Simulation summary

formula; space group; functional; result
ZnCo2Ti3; P4/mmm; PBEsol; "unit cell volume 80.01 Å³; number of atoms in the cell 6"
Al4CdAs4S; Cm; r2SCAN; "cell volume 463.0 Å³; number of atoms in the cell 20; volume per atom 23.15 Å³"
SnBi2FeO6; P21/c; PBEsol; "volume of the conventional unit cell 255.9 Å³; number of formula units Z 2; volume per atom 12.80 Å³"
Zn4Cd2SeS5; P1; r2SCAN; "unit cell volume 262.3 Å³; number of atoms in the cell 12; volume per atom 21.86 Å³"
Ga3W2; P4/m; PBE; conventional cell volume (Z = 2) 155.9 Å³
B19 PtTi; Pmma; HSE06; "cell volume 61.44 Å³; number of formula units Z 2"
YCaSbS; R3m; r2SCAN; "conventional cell volume (hexagonal axes, 12 atoms) 323.7 Å³; volume per atom 26.98 Å³"
Sc2CO; R-3m; r2SCAN; unit cell volume (hexagonal axes, Z = 3) 143.6 Å³
CoBe2O3; Cc; r2SCAN; "unit cell volume 196.8 Å³; number of formula units Z 4"
vacancy-ordered double perovskite TiCs2Cl6; -; WC; unit cell volume (Z = 4) 1063 Å³
LaSeI; R-3m; r2SCAN; "volume of the conventional unit cell (hexagonal axes) 706.3 Å³; number of atoms in the cell 18"
Ag2Ca2Ba; Cmc21; r2SCAN; "unit cell volume 675.2 Å³; number of atoms in the cell 20; volume per atom 33.76 Å³"
Mn2CrMg2O8; Pmn21; PBE+U; "unit cell volume 276.6 Å³; number of formula units Z 2"
In4PAsSb2; P3m1; PBEsol; cell volume V (8 atoms) 244.6 Å³
chalcopyrite TlAgSe2; I-42d; HSE06; unit cell volume (16 atoms) 468.9 Å³
perovskite VMnO3; Pnma; r2SCAN+U; "unit cell volume 200.0 Å³; number of formula units Z 4"
GeTiO3; R-3; MACE-MPA-0 (machine-learned potential); cell volume V (hexagonal axes, Z = 6) 440.0 Å³
LiSiBS4; I-4; r2SCAN; volume of the conventional unit cell (14 atoms) 256.8 Å³
Ruddlesden–Popper TiLaKO4; -; PET-MAD-S 1.6 (machine-learned potential); conventional cell volume (Z = 2) 198.2 Å³
Fe8SnGeSi6; R3; PBE; "volume of the unit cell (hexagonal axes) 581.9 Å³; number of atoms in the cell 48; volume per atom 12.12 Å³"
La2MnZnN; P4/mmm; r2SCAN; unit cell volume (Z = 1) 106.7 Å³
WRh2O6; P42/mnm; r2SCAN+U; "cell volume V 194.2 Å³; number of atoms in the cell 18; volume per atom 10.79 Å³"
rhombohedral perovskite AlBiO3; -; LDA; "volume of the conventional unit cell (hexagonal axes) 324.5 Å³; number of formula units Z 6"
Cu2GeSSe2; Cmc21; BEEF-vdW; "conventional cell volume 521.4 Å³; number of atoms in the cell 24"